Lu5Ge3C (P63/mcm, #193) by DFT-r2SCAN -> unit cell volume (18 atoms) 368.8 Å³
BaMgHfSe4 (Pnma, #62) by DFT-r2SCAN -> unit cell volume 738.6 Å³, number of atoms in the cell 28, volume per atom 26.38 Å³
Sn5Si3 (P-43m, #215) by PW91 -> unit cell volume 239.5 Å³, number of atoms in the cell 8
LaMn2Sn2N (Cmmm) by PET-OMat-S (machine-learned potential) -> unit cell volume 226.0 Å³, number of formula units Z 2, volume per atom 18.83 Å³
NaLiFe2O4 (P2/m, #10) by DFT-PBE -> unit cell volume 76.50 Å³, number of atoms in the cell 8
Cs2MnSe2 (Ibam, #72) by DFT-r2SCAN -> unit cell volume (20 atoms) 735.2 Å³
Mo3Cd (Pm-3n) by r²SCAN+D3(BJ)-ATM+SOC -> unit cell volume (8 atoms) 129.1 Å³
Cd4PbS4Se (R3m, #160) by DFT-HSE06 -> unit cell volume (hexagonal axes, Z = 3) 839.4 Å³
CaYV2O6 (P21, #4) by r²SCAN+U -> unit cell volume (20 atoms) 220.4 Å³
WRu2Al (Fm-3m, #225) by r²SCAN+rVV10 -> unit cell volume 225.3 Å³, number of formula units Z 4
Pb3Ir3O11 (Pn-3, #201) by DFT-r2SCAN -> unit cell volume (Z = 4) 862.9 Å³
GaAl3P2Sb2 (Cm) by BEEF-vdW -> unit cell volume 404.4 Å³, number of atoms in the cell 16, volume per atom 25.27 Å³